We ran EAM (force field) on Ta₅W₄Al in #123 and found that its unit-cell volume (10 atoms) is 170.8 Å³.
When TiPtSi₂ in #31 is calculated with PBE, the volume of the conventional unit cell (8 atoms) is 117.2 Å³ and the volume per atom is 14.65 Å³.
When Y₆Fe₂Sn in #71 is calculated with r²SCAN, the cell volume (36 atoms) is 952.9 Å³.
We ran PBEsol on HfRe₂ in #194 and found that its unit cell volume (Z = 4) is 202.3 Å³.
We ran HSE06 on TiCu₃Al₄ in #123 and found that its volume of the conventional unit cell (Z = 1) is 112.3 Å³ and its volume per atom is 14.04 Å³.
When CuAlTe2 in R3m is calculated with HSE06, the unit cell volume (hexagonal axes, Z = 3) is 333.6 Å³.
When InGaAl2Se6 in R3 is calculated with PBE, the unit cell volume (hexagonal axes) is 681.5 Å³, the number of formula units Z is 3 and the volume per atom is 22.72 Å³.
We ran PET-OMAD-S (machine-learned potential) on Ag2AlGaSe4 in I-4 and found that its unit cell volume is 387.0 Å³ and its number of formula units Z is 2.